First-principles data

compound; space group; system; theory; result
cubic LiScSn intermetallic; F-43m; -; r²SCAN; E_form -0.46 eV per atom
Mn3Co; Cmcm; -; r²SCAN; "CIELAB lightness L* 79; a* 2; CIELAB b* (+ yellow, − blue) -3; C* (CIELAB color) 4"
tetragonal TiRhPtAu intermetallic; I-4m2; (100) surface plane, film thickness 5.9 Å; r²SCAN; E_surf 2.19 J m⁻²
orthorhombic TlWAsO6; Ima2; -; r²SCAN; "mean Bader atomic volume of thallium 29.7 Å³; mean Bader atomic volume of tungsten 8.8 Å³; mean Bader atomic volume of arsenic 5.7 Å³; mean Bader atomic volume of oxygen 12.9 Å³"